Simulation summary

a-Al0.25Hf0.125O0.625, electrons trapped by the film itself, averaged over sites / HSE06 (remark: this method missed its lab check; a learned potential made the glass; only 2 of 6 sites gave a value) / vertical level above valence band (charge -1 to -2): 6.26 eV / vertical level below conduction band (charge -1 to -2): -0.74 eV
rubidium tungstate [C2/m], substitutional cobalt impurity at the tungsten site / r2SCAN with HSE06 band edges / emission width at 300 K (hole capture at charge -2): 0.66 eV
PdZn5 [Cmmm] / r2SCAN / plasma frequency: 8.41 eV / rms Fermi velocity: 12.5 ×10⁵ m/s / resistivity times mean free path: 9.01 ×10⁻¹⁶ Ω m² / lowest plasma frequency: 8.09 eV / highest plasma frequency: 8.84 eV / resistivity times mean free path along best axis: 8.50 ×10⁻¹⁶ Ω m²
zirconium molybdenum tin sulfide ZrMoSn2S8 [C2/m] / r2SCAN+D3(BJ)-ATM+SOC / volume: 23 Å³/atom
palladium gallium sulfide Pd8Ga2S [C2/m] / r2SCAN / interband ε2 (0.5 eV): 64 / interband ε2 (0.75 eV): 43 / interband ε2 (1 eV): 30 / interband ε2 (1.25 eV): 25 / interband ε2 (1.5 eV): 24 / interband ε2 (2 eV): 19
CsLaZnTe3 [Cmcm], holes / HSE06 + spin-orbit coupling / Seebeck coefficient at 900 K (doping 1e+18 per cm³): 644 μV/K / Seebeck coefficient at 900 K (doping 1e+19 per cm³): 447 μV/K / Seebeck coefficient at 900 K (doping 1e+20 per cm³): 256 μV/K / Seebeck coefficient at 900 K (doping 1e+21 per cm³): 98 μV/K
lutetium copper oxide Lu2Cu2O5 [Pna21] / r2SCAN / highest phonon frequency: 642 cm-1 / mean phonon frequency: 310 cm-1 / Debye temperature of the mean phonon frequency: 595 K / widest phonon gap: 30 cm-1 / zero point energy: 57.7 meV/atom / isochoric specific heat at 298 K: 0.326 J/(g K)
a-Zr0.3333O0.6667, potassium interstitial, averaged over sites, EF = E_VBM, μ_K from bcc K / r2SCAN (remark: the same calculation in HSE06 failed its lab check; a learned potential made the glass) / formation energy (charge +1): -1.66 eV / formation energy (charge 0): 1.92 eV
Mo6RuAl intermetallic [Pm-3] / HSE06 (remark: doubtful: the average over energy may be far from the value at the Fermi level itself, and can even change the other way) / density of states within about 0.2 eV of the Fermi level: 0.941 states/eV per atom
C28H24CoN4O10(101) surface [P-1], terminated by H over H2O (out of H3O), H2O (out of H2ON), CON (out of C2ON), C, CH (out of CH2O) and C, from the bulk band edges / HSE06 / surface ionization energy: 6.5 eV
La4Ga2Sn5 intermetallic [P2/m] / r2SCAN / mean Bader charge (La): 1.40 e / mean Bader charge (Ga): -0.78 e / mean Bader charge (Sn): -0.81 e
MgHfRh2 intermetallic [P4/mmm] / r2SCAN / electrons per atom (filled shells, Hf 5d): 2.9 / band centre from the Fermi level (filled shells, Hf 5d): -3.34 eV / electrons per atom (filled shells, Rh 4d): 8.5 / band centre from the Fermi level (filled shells, Rh 4d): -2.96 eV